First-principles data

We ran PET-OMat-S (machine-learned potential) on Cs₂Cu₂SSe (space group No. 38) and found that its lowest optical-branch frequency at the BZ center (negative for an imaginary mode) is 29.11 cm⁻¹. When Gd₂NBr₃ (space group No. 2) is calculated with r2SCAN+rVV10, the ⟨V_Bader⟩(Gd) is 17.1 Å^3, the ⟨V_Bader⟩(N) is 16.2 Å^3 and the ⟨V_Bader⟩(Br) is 35.8 Å^3. When wolframite-type MgWO4 (space group P2/c) (+0.8% biaxial strain in the (001) plane) is calculated with r2SCAN+rVV10, the strain energy is 1.153 meV atom⁻¹ and the average in-plane stress (σxx + σyy)/2 (tensile > 0) is 2.112 GPa. When KNa₂BiI₆ (space group No. 5) is calculated with r2SCAN+rVV10, the K 3p electron count per atom (filled states) is 6.0, the DOS-weighted average of E − E_VBM over occupied K 3p states is -12.43 eV, the Bi 6s electron count per atom (filled states) is 2.0, the DOS-weighted average of E − E_VBM over occupied Bi 6s states is -9.87 eV, the Bi 6p electron count per atom (filled states) is 2.3 and the I 5p electron count per atom (filled states) is 5.5.